We ran r2SCAN+rVV10 on Rb6Zn4Sn5S17 [I-4m2] and found that its energy above the ground-state hull is 13 meV per atom, its crystal binding energy relative to isolated atoms is 3.51 eV per atom, its D_calc is 3.37 g/cm3 and its formation enthalpy with spin-orbit coupling is -0.967 eV per atom.
We ran r2SCAN on D024 Pd3Hf (20-21) and found that its surface energy γ is 2.1 J m⁻².
We ran r2SCAN+rVV10 on rhombohedral BiRbTe2 [R-3m, no. 166] (at a temperature of 300 K) and found that its lattice contribution to the thermal conductivity along a within one grain of size 100 nm is 1.5 W m⁻¹ K⁻¹, its phonon thermal conductivity in the b direction inside one 100 nm grain is 1.5 W m⁻¹ K⁻¹ and its c-axis κph within one 100 nm crystallite is 1.1 W m⁻¹ K⁻¹.
When orthorhombic BiCa5 [Cmmm, no. 65] is calculated with r2SCAN, the compression modulus is 23 GPa.